{"formula": "Al (111)/PbSe (111) junction, fit 3", "xc": "r2SCAN+rVV10", "remark": "this method failed a lab check: work of separation", "work per unit area to separate the interface into two free surfaces [J/m²]": 0.408}
{"formula": "RuAl (110)/rock salt-structured KCl (110) stack", "xc": "r2SCAN+rVV10", "remark": "this method failed a lab check: a work of adhesion's change between two substrates", "reversible work per unit area to separate the interface into two free surfaces [J/m²]": 0.49, "effective work of adhesion min(W_sep, 2γ_metal) [J/m²]": 0.49, "wetting angle θ [°]": 145}
{"formula": "HfN (100)/Ag2F (10-10) junction", "xc": "r2SCAN+rVV10", "work per unit area to separate the interface into two free surfaces [J/m²]": 2.68, "shortest interatomic distance across the interface [Å]": 1.98, "work function difference (HfN minus Ag2F) [eV]": -2.79}
{"formula": "Mo2C (010)/BAs (110) junction", "xc": "r2SCAN+rVV10", "remark": "this method failed a lab check: work of separation", "work per unit area to separate the interface into two free surfaces [J/m²]": 3.53}
{"formula": "F-43m ZnSe(110) on I-42m Cu2CdSnTe4(101)", "xc": "r2SCAN+rVV10", "work per unit area to separate the interface into two free surfaces [J/m²]": 0.42, "shortest interatomic distance across the interface [Å]": 2.63, "potential step due to the interface dipole [eV]": 0.28}
{"formula": "P4/mmm MnAl(201) on Fm-3m K2Se(110), fit 2", "xc": "r2SCAN+rVV10", "remark": "this method failed a lab check: work of separation", "work per unit area to separate the interface into two free surfaces [J/m²]": 0.951}
{"formula": "MgV2O6 (10-1)/Y2SiO5 (20-1) junction", "xc": "r2SCAN+rVV10", "work per unit area to separate the interface into two free surfaces [J/m²]": 1.09, "shortest interatomic distance across the interface [Å]": 1.85, "potential step due to the interface dipole [eV]": 0.795}
{"formula": "bilayer MgAl2Se4", "xc": "r2SCAN+rVV10", "remark": "this method failed a lab check: work of separation", "energy per unit area required to separate the layers [J/m²]": 0.235}
{"formula": "Fm-3m LiF(100) on F-43m SiGe(110)", "xc": "r2SCAN+rVV10", "work per unit area to separate the interface into two free surfaces [J/m²]": 0.196, "shortest interatomic distance across the interface [Å]": 3.08, "potential step due to the interface dipole [eV]": -0.257}
{"formula": "cubic CdS (110)/ilmenite-type CaSnO3 (01-12) junction", "xc": "r2SCAN+rVV10", "work per unit area to separate the interface into two free surfaces [J/m²]": 0.63, "shortest interatomic distance across the interface [Å]": 2.23, "potential step due to the interface dipole [eV]": 0.88}
{"formula": "La10Si8O3 (10-10)/SnNb2O6 (100) junction", "xc": "r2SCAN+rVV10", "remark": "this method failed a lab check: work of separation", "work per unit area to separate the interface into two free surfaces [J/m²]": 2.53}
{"formula": "P4132 Mo3Al2C(110) on P21/m MoTe2(001)", "xc": "r2SCAN+rVV10", "work per unit area to separate the interface into two free surfaces [J/m²]": 1.18, "shortest interatomic distance across the interface [Å]": 2.57, "work function difference (Mo3Al2C minus MoTe2) [eV]": -0.50}
{"formula": "Lu2WO6 (100)/hexagonal GaN (11-20) junction", "xc": "r2SCAN+rVV10", "work per unit area to separate the interface into two free surfaces [J/m²]": 1.25, "shortest interatomic distance across the interface [Å]": 1.88, "potential step due to the interface dipole [eV]": -1.31}
{"formula": "Sn (100)/N-terminated ε-Fe2N-structured Ta2N (−12−11) stack", "xc": "r2SCAN+rVV10", "reversible work per unit area to separate the interface into two free surfaces [J/m²]": 1.83, "wetting angle θ [°]": 0, "equilibrium interfacial distance d0 [Å]": 1.80}
{"formula": "P-4m2 AlGaAs2(100) [zincblende (110)] on P21/c LaVO4(010)", "xc": "r2SCAN+rVV10", "work per unit area to separate the interface into two free surfaces [J/m²]": 0.69, "shortest interatomic distance across the interface [Å]": 1.80, "potential step due to the interface dipole [eV]": 0.88}
{"formula": "Mg2Ge (111)/HfSe2 (0001) junction", "xc": "r2SCAN+rVV10", "work per unit area to separate the interface into two free surfaces [J/m²]": 0.70, "shortest interatomic distance across the interface [Å]": 2.77, "potential step due to the interface dipole [eV]": -2.04}
{"formula": "Ba2ZrO4 (001)/CuGaO2 (01-12) junction", "xc": "r2SCAN+rVV10", "work per unit area to separate the interface into two free surfaces [J/m²]": 1.02, "shortest interatomic distance across the interface [Å]": 1.95, "potential step due to the interface dipole [eV]": -2.52}
{"formula": "Fm-3m ScSb(100) on Fm-3m SrS(100), fit 2", "xc": "r2SCAN+rVV10", "remark": "this method failed a lab check: work of separation", "work per unit area to separate the interface into two free surfaces [J/m²]": 0.432}
{"formula": "Pt2Ge (10-10)/MnPd (110) junction", "xc": "r2SCAN+rVV10", "work per unit area to separate the interface into two free surfaces [J/m²]": 3.34, "shortest interatomic distance across the interface [Å]": 2.57, "work function difference (Pt2Ge minus MnPd) [eV]": 0.84}
{"formula": "Cu (111)/Mo-terminated A15-structured Mo3Si (001) stack", "xc": "r2SCAN+rVV10", "reversible work per unit area to separate the interface into two free surfaces [J/m²]": 3.25, "effective work of adhesion min(W_sep, 2γ_metal) [J/m²]": 3.25, "wetting angle θ [°]": 41, "equilibrium interfacial distance d0 [Å]": 1.62}
{"formula": "MgGeN2 (100)/MgAl2C2 (10-11) junction", "xc": "r2SCAN+rVV10", "work per unit area to separate the interface into two free surfaces [J/m²]": 1.79, "shortest interatomic distance across the interface [Å]": 1.90, "potential step due to the interface dipole [eV]": 1.15}
{"formula": "MoSi2 (001)/cubic TaN (100) junction", "xc": "r2SCAN+rVV10", "work per unit area to separate the interface into two free surfaces [J/m²]": 3.29, "shortest interatomic distance across the interface [Å]": 1.80, "work function difference (MoSi2 minus TaN) [eV]": 1.50}
{"formula": "Y(0001) on CaF2(110) (fluorite structure)", "xc": "r2SCAN+rVV10", "remark": "this method failed a lab check: a work of adhesion's change between two substrates", "reversible work per unit area to separate the interface into two free surfaces [J/m²]": 0.85, "effective work of adhesion min(W_sep, 2γ_metal) [J/m²]": 0.85, "wetting angle θ [°]": 107}
{"formula": "Mg2Ge (111)/Rb2SnCl6 (111) junction", "xc": "r2SCAN+rVV10", "work per unit area to separate the interface into two free surfaces [J/m²]": 0.628, "shortest interatomic distance across the interface [Å]": 2.28}
{"formula": "HoTe (100)/Al (100) junction, fit 4", "xc": "r2SCAN+rVV10", "work per unit area to separate the interface into two free surfaces [J/m²]": 1.35, "shortest interatomic distance across the interface [Å]": 2.95, "work function difference (HoTe minus Al) [eV]": -1.30}
{"formula": "Cs (110)/BeO (11-20) junction", "xc": "r2SCAN+rVV10", "remark": "this method failed a lab check: work of separation", "work per unit area to separate the interface into two free surfaces [J/m²]": 0.16}
{"formula": "CuInTe2 (110)/Si2CN4 (100) junction", "xc": "r2SCAN+rVV10", "work per unit area to separate the interface into two free surfaces [J/m²]": 0.692, "shortest interatomic distance across the interface [Å]": 2.06, "potential step due to the interface dipole [eV]": -0.876}
{"formula": "hexagonal C (0001)/Bi2Se3 (0001) junction", "xc": "r2SCAN+rVV10", "remark": "this method failed a lab check: work of separation", "work per unit area to separate the interface into two free surfaces [J/m²]": 0.32}
{"formula": "Bi2Te3 (0001)/LaN (100) junction", "xc": "r2SCAN+rVV10", "work per unit area to separate the interface into two free surfaces [J/m²]": 0.64, "shortest interatomic distance across the interface [Å]": 2.15}
{"formula": "Cmcm ZrSi2(021) on R-3 BiI3(01-12)", "xc": "r2SCAN+rVV10", "remark": "this method failed a lab check: work of separation", "work per unit area to separate the interface into two free surfaces [J/m²]": 0.535}
{"formula": "Fe (100)/SrRuO3 (010) junction", "xc": "r2SCAN+rVV10", "work per unit area to separate the interface into two free surfaces [J/m²]": 4.33, "shortest interatomic distance across the interface [Å]": 1.91, "work function difference (Fe minus SrRuO3) [eV]": -0.856}
{"formula": "R-3m Pt3Te4(0001) on I4/mcm Ba3SiO5(112)", "xc": "r2SCAN+rVV10", "remark": "this method failed a lab check: work of separation", "work per unit area to separate the interface into two free surfaces [J/m²]": 0.37}